## Mg3Ca in Fm-3m, No. 225
DFT-PBEsol results
unit cell volume (Z = 4): 407.3 Å³

## FeCo4Ga5 in P4/mmm, No. 123
DFT-PBEsol results
unit cell volume: 114.7 Å³
number of formula units Z: 1
volume per atom: 11.47 Å³

## HfOS in R3m
DFT-PBE results
unit cell volume (hexagonal axes, Z = 3): 144.9 Å³

## Cu8Cd7PdAl8S24 in Cm
r2SCANh results
unit cell volume (Z = 2): 1950 Å³
volume per atom: 20.31 Å³

## fct iron platinum
rVV10 results
unit cell volume (2 atoms): 28.70 Å³

## TiCr2Ge6 in C222, No. 21
PET-OMat-S (machine-learned potential) results
unit cell volume (18 atoms): 266.4 Å³

## TaWN2 in P3m1
DFT-PBE results
unit cell volume (Z = 2): 100.6 Å³
volume per atom: 12.57 Å³

## ZrTaW4 in P63mc, No. 186
DFT-PBEsol results
unit cell volume: 211.4 Å³
number of atoms in the cell: 12

## LaFeCo2 in C2/m, No. 12
HSE12 results
remark: doubtful
unit cell volume: 163.7 Å³
number of atoms in the cell: 8

## Nb2SiB in P63/mmc, No. 194
DFT-r2SCAN results
unit cell volume (8 atoms): 116.0 Å³
volume per atom: 14.50 Å³

## BaPuV2O8 in C2/m
r2SCAN+U results
unit cell volume (24 atoms): 410.6 Å³

## Ti2NbSb in P4/mmm, No. 123
PET-OMat-S (machine-learned potential) results
unit cell volume (4 atoms): 73.12 Å³